Computed values

Experimentally, SiO2 (amorphous) has a surface ionisation energy of 9.4 eV. When the (0001) facet of low quartz (SiO₂) (9.2 Å thick film) is calculated with DFT-PBE, the surface ionization potential is 8.39 eV.